DFT results

| Compound | Space group | Functional | Result |
|---|---|---|---|
| K₃Rh₂IrO₆ | C2/m, #12 | r²SCAN | volume of the conventional unit cell (24 atoms) 304.1 Å³ |
| InAl₄As₂Sb₃ | Cm, #8 | r²SCAN | unit cell volume 551.7 Å³; number of formula units Z 2 |
| 2H-AuAlO2 | P63/mmc | LDA | unit cell volume 85.46 Å³; number of formula units Z 2 |
| NaCl-type KBr | - | r2SCAN+rVV10 | cell volume 279.8 Å³; number of formula units Z 4 |